DFT results

According to r2SCAN+rVV10, Ca6TeSe5 in C2/m (at 600 K) has a frequency below which phonons contribute 50% of κ_L of 54 1/cm and a frequency below which phonons contribute 90% of κ_L of 119 1/cm.
According to r2SCAN+rVV10, In3AsS3 in Cm (at 300 K) has a frequency below which phonons contribute 50% of κ_L of 33 1/cm and a frequency below which phonons contribute 90% of κ_L of 83 1/cm.